Calculated properties

ordered TiSi$_{0.5}$Ge$_{0.5}$ in Pm was studied in LDA, where its N(E) within ~0.4 eV of E$_F$ equals 0.453 states/eV per atom and its ΔE$_{mix}$ vs. Cmcm TiSi and Cmcm TiGe equals 10.50 meV per atom.
Within r²SCAN, neutral Va$_\text{Sn}$ in NbPt$_6$Sn in P4/mmm (32-atom cell) is found to have a N(E) within ~0.4 eV of E$_F$ of 0.441 states/eV per atom.
Within PBEsol, Sb$_5$Se$_5$S$_2$ in C2/m is found to have a N(E) within ~0.4 eV of E$_F$ of 0.302 states/eV per atom, a modulus of rigidity (Hill average) of 10.68 GPa, an E$_{VRH}$ of 29.19 GPa, a Poisson's ratio (Voigt–Reuss–Hill average) of 0.367, a longitudinal wave velocity of the polycrystalline aggregate of 2.977 km s⁻¹ and a transverse sound velocity v$_t$ of the polycrystalline aggregate of 1.366 km s⁻¹.
Y4MnFeZn2C2 in I4/mmm was studied in PBEsol, where its N(E) within ~0.4 eV of E$_F$ equals 0.621 states/eV per atom, its spin polarization ratio near the Fermi energy equals -16.25 %, its modulus of rigidity (Hill average) equals 65.14 GPa, its E$_{VRH}$ equals 161.1 GPa, its maximum zone-centre phonon frequency ω$_{max}$ of the modelled cell equals 801.0 cm^-1 and its maximum spin magnetic moment on a single atom equals 0.788 μB.
Within HSE06, Zn$_\text{Al}$ (14-fold site) in LaCu$_4$Al$_8$ in C2/m (1 in 16) is found to have a N(E) within ~0.4 eV of E$_F$ of 0.209 states/eV per atom.
Within r²SCAN, LaGe$_5$ in Immm is found to have a N(E) within ~0.4 eV of E$_F$ of 0.393 states/eV per atom.
Within r²SCAN+rVV10, NiCoS$_2$ in P$\bar{4}$m2 (+0.5% uniaxial strain along [100]) is found to have a N(E) within ~0.4 eV of E$_F$ of 0.670 states/eV per atom, a maximum spin magnetic moment on a single atom of 1.862 μB, an E$_{strained}$ − E$_{unstrained}$ of 0.171 meV per atom and a tension-positive uniaxial stress of 0.604 GPa.
Within optPBE-vdW, Ti$_2$FePd$_9$ in P4/mmm is found to have a N(E) within ~0.4 eV of E$_F$ of 0.641 states/eV per atom, a spin polarization ratio near the Fermi energy of -28.52 % and a maximum spin magnetic moment on a single atom of 3.276 μB.
Ti$_3$TaCo$_8$ in R3m was studied in r²SCAN (remark: doubtful), where its N(E) within ~0.4 eV of E$_F$ equals 1.158 states/eV per atom, its spin polarization ratio near the Fermi energy equals -18.48 % and its maximum spin magnetic moment on a single atom equals 1.517 μB.
Within TPSS, Ti$_5$Co$_6$Ni in Immm (at 1.5 GPa) is found to have a N(E) within ~0.4 eV of E$_F$ of 0.802 states/eV per atom.
Cd substituting for Zn (next to 4 Ca and 4 La) in CaLa2Zn3 in P4/mmm (1 in 12) was studied in PBEsol, where its N(E) within ~0.4 eV of E$_F$ equals 0.822 states/eV per atom.
Within LDA, HfW$_4$Se$_{10}$ in P$\bar{3}$m1 is found to have a N(E) within ~0.4 eV of E$_F$ of 0.460 states/eV per atom.
Within r²SCAN, SrPdSn$_3$ in I4mm is found to have a N(E) within ~0.4 eV of E$_F$ of 0.305 states/eV per atom.
Within r²SCAN, Mn$_7$RuN$_8$ in Fmmm (close pair) (remark: not the ground state) is found to have a N(E) within ~0.4 eV of E$_F$ of 0.385 states/eV per atom, a spin polarization ratio near the Fermi energy of 63.87 %, a total magnetic moment per cell of 53.65 μB and a maximum spin magnetic moment on a single atom of 3.530 μB.
Within r²SCAN, Zr$_8$Ga$_4$B$_3$C in R$\bar{3}$m is found to have a N(E) within ~0.4 eV of E$_F$ of 0.485 states/eV per atom and a ΔE$_{mix}$ vs. R$\bar{3}$m Zr$_2$GaC and R$\bar{3}$m Zr$_2$GaB of 1.131 meV per atom.
Within PBEsol, neutral Va$_\text{Ge}$ (site 1 of 7) in Sn$_3$Si$_5$CGe$_7$ in Cm (48-atom cell) is found to have a N(E) within ~0.4 eV of E$_F$ of 0.165 states/eV per atom.
Ta$_2$Nb$_3$VC$_6$ in P3m1 was studied in LDA, where its N(E) within ~0.4 eV of E$_F$ equals 0.384 states/eV per atom.
Within OFR2, VNiGe in Pnma is found to have a N(E) within ~0.4 eV of E$_F$ of 0.783 states/eV per atom.
Fe$_\text{Co}$ (site 1 of 5) in RhCo$_4$ in P$\bar{6}$m2 (4.17% Fe) was studied in r²SCAN, where its N(E) within ~0.4 eV of E$_F$ equals 0.861 states/eV per atom, its spin polarization ratio near the Fermi energy equals -58.31 %, its total magnetic moment per cell equals 47.55 μB and its maximum spin magnetic moment on a single atom equals 2.842 μB.
A substitutional vanadium impurity at the W site (site 3 of 3) in W$_5$Mo in P4/mmm (1 in 20) was studied in HISS, where its N(E) within ~0.4 eV of E$_F$ equals 0.290 states/eV per atom.
Ti$_\text{Zr}$ (site 3 of 5) in Zr$_{12}$PdIn$_3$ in P4/mmm (4.17% Ti) was studied in HSE06 (remark: doubtful: the cells may differ in a second way, such as a distortion that only some of them made, so their differences needn't come from the stated change), where its N(E) within ~0.4 eV of E$_F$ equals 0.749 states/eV per atom.
Within PBEsol+U+SOC, Yb$_\text{Y}$ (site 1 of 2) in YSi$_3$ in I4/mmm (1 in 8) is found to have a N(E) within ~0.4 eV of E$_F$ of 0.359 states/eV per atom.
La$_2$Te$_5$ in P2$_1$/m was studied in r²SCAN+D3(BJ), where its N(E) within ~0.4 eV of E$_F$ equals 0.214 states/eV per atom.
CoPdPt$_6$Si$_2$Ge$_2$ in Pm (1 + 1 superlattice) was studied in r²SCAN, where its N(E) within ~0.4 eV of E$_F$ equals 0.301 states/eV per atom.
TiCu$_2$Al in P4mm was studied in vdW-DF2, where its N(E) within ~0.4 eV of E$_F$ equals 0.476 states/eV per atom.
Within vdW-DF-cx, Ta$_2$Nb$_2$Pt$_5$ in Immm is found to have a N(E) within ~0.4 eV of E$_F$ of 0.912 states/eV per atom.
Within HSE06, a neutral B vacancy in UFe3B2 in P6/mmm (36-atom cell) is found to have a N(E) within ~0.4 eV of E$_F$ of 0.390 states/eV per atom.